Calculated properties

crystal  space group  system  theory  remark  result
RhPt2Bi4  -  (001) film, about 12 Å thick (on the ordered crystal's own axes)  HSE  -  work function Φ 4.27 eV
Sm2Te2S  Cmcm  -  r2SCAN+rVV10  -  ΔHf -1.95 eV atom⁻¹
InSbSe  Pm, no. 6  O_Se, site 1a at 0.6 0 0.86, in the growth that favours it most  r2SCAN+rVV10 with HSE06 band edges  -  defect formation energy with EF halfway between the VBM and CBM 0.87 eV
Ca2CuO2F2  I4/mmm  -  r2SCAN shifted to the HSE06 gap  -  zero-frequency electronic refractive index 1.99; ε∞ 3.95; real part of the complex refractive index at 589 nm 2.13; long-wavelength birefringence 0.482; optical birefringence at 589 nm 0.653; direct optical absorption onset E_onset at 1 μm⁻¹ 3.55 eV
LiCa5V3O9  P1, no. 1  -  HSE  -  largest local moment 2.18 μ_B; magnetization 0.11 T; energy advantage of parallel spin alignment over the best alternative arrangement -47 meV per magnetic atom
Mg3PdSn  Pmma, no. 51  -  r²SCAN  -  mean Bader effective charge QB of Mg 1.47 e; mean Bader effective charge QB of Pd -2.66 e; mean Bader effective charge QB of Sn -1.76 e
MgMn2WO6  P21/c  -  r2SCAN+U  -  √⟨u_a²⟩ of Mg at 298 K 0.073 Å; root-mean-square displacement of magnesium atoms along b at 298 K 0.069 Å; square root of the c-axis mean-square displacement (MSD) of Mg at 298 K 0.078 Å; √⟨u_a²⟩ of Mn at 298 K 0.092 Å; root-mean-square displacement of manganese atoms along b at 298 K 0.086 Å; square root of the c-axis mean-square displacement (MSD) of Mn at 298 K 0.101 Å
NaTl2TiCl6  P-1, no. 2  -  r2SCAN+U+rVV10  -  Vzz(Na) 0.22 ×10²¹ V/m²; electric field gradient asymmetry η at the sodium nucleus 0.13; modulus of the sodium nuclear quadrupole coupling e²Qq/h 0.561 MHz; frequency of the uppermost Na NQR line 0.281 MHz; Vzz(Tl) -4.58 ×10²¹ V/m²; electric field gradient asymmetry η at the thallium nucleus 0.05
Y2MoO6  I41/acd  at 300 K  r²SCAN  -  frequency at which the normalised accumulated lattice thermal conductivity for 100 nm crystallites reaches 50% 171 cm-1; frequency at which the normalised accumulated lattice thermal conductivity for 100 nm crystallites reaches 90% 505 cm-1
dolomite calcium magnesium dicarbonate  -  (0001)-oriented surface, terminated by half a plane of Ca over CO3, from the bulk band edges  r²SCAN  -  valence band maximum below the vacuum level 6.13 eV
C8H8O  P21/c  -  r2SCAN+rVV10  -  electron effective mass mn* (density of states) 2.6 m0; effective density of states at the conduction band edge at 300 K 1.1e+20 per cm³; energy distance from the lowest conduction band to the next 0.10 eV; density-of-states mass md* for holes 24 m0; effective density of states at the valence band edge at 300 K 2.9e+21 per cm³; valence-band separation Ev1 − Ev2 0.00 eV
CaPS3  R-3, no. 148  -  r2SCAN+D3(BJ)  -  electron effective mass m* 0.92 m0
VTaO4  P2/c, no. 13  neutral vanadium-on-Ta antisite defect, 24-atom cell  HISS  -  computed E_gap (HOMO-LUMO) 2.353 eV; total magnetic moment per cell 8 μ_B; largest atomic spin magnetic moment 1.669 μ_B
Au2SnP2  P-3m1  -  PET-MAD-S 1.6 (machine-learned potential)  -  arithmetic mean of the Voigt and Reuss shear moduli 23.55 GPa; E_Hill 64.62 GPa; elastic stiffness constant C11 95.00 GPa; elastic stiffness constant C12 68.11 GPa; elastic stiffness constant C13 82.41 GPa; elastic stiffness constant C33 121.3 GPa
OsPt4  I4/m, no. 87  -  mBEEF  -  atomic volume 14.3 A^3/atom
K2CuP  Cmcm, no. 63  at 300 K  r2SCAN+rVV10  -  phonon thermal conductivity (κph) 2.0 W m⁻¹ K⁻¹; lattice thermal conductivity without isotope scattering 2.0 W m⁻¹ K⁻¹; polycrystalline lattice thermal conductivity (100 nm grain size) 1.7 W m⁻¹ K⁻¹; lattice contribution to the thermal diffusivity 1.3 mm²/s; constant-volume heat capacity 1.55 MJ/(m³ K); heat-capacity-weighted anharmonic phonon linewidth as a percentage of frequency 2.8
Na3RuH7  P4_2/mnm, no. 136  -  r²SCAN  -  dE_g/dP 27.0 meV/GPa; computed dE_g/d ln V -0.83 eV; computed volume deformation potential of the minimum direct band gap -0.85 eV; bulk modulus of elasticity 30.8 GPa
Ba3CaPt2O9  C2/c, no. 15  -  HSE  -  computed band gap Eg 0.65 eV
VCoGa2  P4/mmm, no. 123  -  r²SCAN  -  resistivity–mean free path product along the worst axis 16.5 ×10⁻¹⁶ Ω m²
CaRhIn4  Pmma, no. 51  -  r²SCAN  -  mean Bader effective charge QB of Ca 1.38 e; mean Bader effective charge QB of Rh -1.10 e; mean Bader effective charge QB of In -0.07 e
orthorhombic FeAs2(101) covered by tetragonal TiAl(001)  -  -  r2SCAN+rVV10  this method failed a lab check: work of separation  interfacial work of separation 4.28 J/m^2
russellite bismuth tungsten oxide  -  Bi_i  HSE  -  (+3/+5) level relative to the valence band maximum 1.14 eV; (+3/+5) level's depth below the conduction band minimum 2.21 eV; (+1/+3) level relative to the valence band maximum 2.64 eV; (+1/+3) level's depth below the conduction band minimum 0.72 eV
potassium hexafluoroniobate(V) (KNbF6)  P4_2/mcm, no. 132  holes  r2SCAN+SOC  The holes are so heavy that they may hop rather than move in bands, which the calculation assumes  maximum PF/τ at 300 K 7.2 ×10¹⁰ W/(m K² s); maximum PF/τ at 900 K 8.3 ×10¹⁰ W/(m K² s)
InGaSTe2  Cc  -1% biaxial strain in the (001) plane  GGA-PBEsol  -  lowest zone-centre optic mode frequency (negative when imaginary) 35.48 cm-1